{"compound": "Ag4AuCuSn2", "space_group": "Amm2, no. 38", "method": "PET-OMat-S (machine-learned potential)", "cell volume (Z = 2) [Å³]": 300.5}
{"compound": "Si2GeO6", "space_group": "C2, no. 5", "method": "PBEsol", "volume of the conventional unit cell [Å³]": 235.2, "number of atoms in the cell": 18}
{"compound": "Sb2GaN2As", "space_group": "P3m1, no. 156", "method": "PBEsol", "unit-cell volume [Å³]": 111.8, "number of formula units Z": 1}
{"compound": "LaGdCu2O4", "space_group": "P-3m1, no. 164", "method": "r²SCAN", "volume of the unit cell (8 atoms) [Å³]": 136.5, "volume per atom [Å³]": 17.06}
{"compound": "NaAgPb2Cl6", "space_group": "R3, no. 146", "method": "r2SCAN+rVV10", "conventional cell volume (hexagonal axes, 30 atoms) [Å³]": 831.3}
{"compound": "MnRh2TeO8", "space_group": "P2/m, no. 10", "method": "MACE-MPA-0 (machine-learned potential)", "remark": "doubtful", "cell volume (Z = 1) [Å³]": 138.3, "volume per atom [Å³]": 11.53}
{"compound": "Ba3ReN4I", "space_group": "I4/mcm, no. 140", "method": "r²SCAN", "cell volume V [Å³]": 831.6, "number of atoms in the cell": 36}
{"compound": "CsCl-type CuZr", "method": "PET-OMat-S (machine-learned potential)", "volume of the unit cell [Å³]": 34.80, "number of formula units Z": 1, "volume per atom [Å³]": 17.40}
{"compound": "In2Se2S", "space_group": "C2/m, no. 12", "method": "r2SCAN+rVV10", "unit cell volume [Å³]": 542.2, "number of atoms in the cell": 20}
{"compound": "LiCa4Ni3H12", "space_group": "Im-3m, no. 229", "method": "r²SCAN", "volume of the conventional unit cell (40 atoms) [Å³]": 353.6, "volume per atom [Å³]": 8.840}
{"compound": "BiSI (bismuth thioiodide)", "space_group": "C2/m, no. 12", "method": "rVV10", "conventional cell volume [Å³]": 385.5, "number of atoms in the cell": 12}
{"compound": "Hf2FeCu", "space_group": "Fm-3m, no. 225", "method": "AM05", "unit cell volume [Å³]": 248.5, "number of atoms in the cell": 16}
{"compound": "Au4VO4", "space_group": "I-42m, no. 121", "method": "PET-OMat-S (machine-learned potential)", "unit cell volume (Z = 2) [Å³]": 284.6}
{"compound": "W2Mo2Se3Te5", "space_group": "P3m1", "method": "rev-vdW-DF2", "unit-cell volume (12 atoms) [Å³]": 281.6}
{"compound": "Cd8Pb", "space_group": "I4/mmm", "method": "HSE06", "volume of the conventional unit cell [Å³]": 423.0, "number of atoms in the cell": 18}
{"compound": "SrMg2In2", "space_group": "I4/mmm, no. 139", "method": "HISS", "cell volume (10 atoms) [Å³]": 287.1}
{"compound": "EuAu4Sn2", "space_group": "I4/mcm", "method": "PBE+U", "unit cell volume [Å³]": 664.2, "number of formula units Z": 4, "volume per atom [Å³]": 23.72}
{"compound": "orthorhombic CrVO4", "space_group": "Cmcm", "method": "r²SCAN", "volume of the conventional unit cell [Å³]": 274.6, "number of formula units Z": 4}
{"compound": "Pt5Li", "space_group": "P4/mmm, no. 123", "method": "HSE06", "volume of the conventional unit cell (6 atoms) [Å³]": 87.34}
{"compound": "Cd3SSe2", "space_group": "Immm, no. 71", "method": "PET-OMat-S (machine-learned potential)", "cell volume V [Å³]": 273.4, "number of formula units Z": 2, "volume per atom [Å³]": 22.78}
{"compound": "Si (elemental silicon)", "space_group": "C2/m, no. 12", "method": "r²SCAN", "cell volume [Å³]": 334.4, "number of atoms in the cell": 16}
{"compound": "potarite (PdHg)", "space_group": "P4/mmm", "method": "r²SCAN", "conventional cell volume [Å³]": 34.98, "number of formula units Z": 1}
{"compound": "YInSe2", "space_group": "R-3m, no. 166", "method": "MACE-MPA-0 (machine-learned potential)", "conventional cell volume (hexagonal axes) [Å³]": 353.0, "number of formula units Z": 3}
{"compound": "GaAl3P3Bi", "space_group": "R3m, no. 160", "method": "GFN1-xTB (tight binding)", "unit cell volume (hexagonal axes) [Å³]": 598.3, "number of formula units Z": 3}